Calculated properties

Ba4ZrTa2RuO12 [R-3m] was studied in r²SCAN, where its unit cell volume (hexagonal axes) equals 876.7 Å³ and its number of atoms in the cell equals 60.
Within HSE, KAuS [Cmcm] is found to have a unit cell volume of 348.7 Å³, a number of formula units Z of 4 and a volume per atom of 29.06 Å³.
nickel [P6/mmm] was studied in MEAM (force field), where its unit cell volume (3 atoms) equals 33.40 Å³.
Within HSE, Zn2CdBeS2Te2 [Pm] is found to have a unit cell volume (8 atoms) of 192.7 Å³.